Calculations on the (331) ZnCu4Th surface in F-43m with r2SCAN meta-GGA (remark: on the Th side of (331), C next to Th, H to Cu and Th) yield a r2SCAN activation energy for CH4 dissociation from the gas phase of 0.46 eV, an Ea(CH4* dissociation, r2SCAN) of 0.69 eV, a CH4 dissociation TS energy (r2SCAN) of 0.46 eV and a dissociative chemisorption energy of CH4 with fragments on neighbouring sites at the r²SCAN level of -0.49 eV.